First-principles data

tetragonal Ga2NiV5 [P-4m2, No. 115] was studied in r2SCAN meta-GGA, where its volume of the unit cell (Z = 1) equals 104.0 Å³ and its volume per atom equals 13.00 Å³.
Within r2SCAN meta-GGA, orthorhombic Zn3AuSr4 [Pmm2, No. 25] is found to have a unit-cell volume (8 atoms) of 246.8 Å³.
Within DFT (PBEsol), cubic ZnPtAgMg [F-43m, No. 216] is found to have a unit cell volume (Z = 4) of 245.1 Å³ and a volume per atom of 15.32 Å³.
hexagonal Ga2Rh3Ba [P6/mmm, No. 191] was studied in DFT (PBEsol), where its unit cell volume equals 107.4 Å³ and its number of atoms in the cell equals 6.
Within DFT (PBEsol), Nb3Ru [Fm-3m] is found to have a unit cell volume of 260.0 Å³, a number of atoms in the cell of 16 and a volume per atom of 16.25 Å³.
trigonal Zn3CdS4 [P3m1, No. 156] was studied in DFT (PBEsol), where its unit cell volume equals 327.7 Å³ and its number of formula units Z equals 2.
Within DFT (PBEsol), orthorhombic ScCa2O3 [Immm, No. 71] is found to have a volume of the conventional unit cell of 148.5 Å³, a number of formula units Z of 2 and a volume per atom of 12.38 Å³.
tetragonal Ru2KSb2 [I4/mmm, No. 139] was studied in r²SCAN+rVV10, where its volume of the unit cell equals 233.5 Å³ and its number of formula units Z equals 2.